Compound, Space group, Functional, Result
EuOs2P2, I4/mmm, r²SCAN, Vzz at the Eu nucleus -8.83 ×10²¹ V/m²; electric field gradient asymmetry η at the europium nucleus 0.00; magnitude of e²qQ/h at the Eu site 193 MHz; highest ν_NQR(Eu) 57.8 MHz; electric field gradient asymmetry η at the phosphorus nucleus 0.00
Rb3CeSc2Se6, C2/m, r2SCAN+rVV10, Vzz at the Sc nucleus 0.33 ×10²¹ V/m²; electric field gradient asymmetry η at the scandium nucleus 0.27; magnitude of e²qQ/h at the Sc site 1.74 MHz; highest ν_NQR(Sc) 0.370 MHz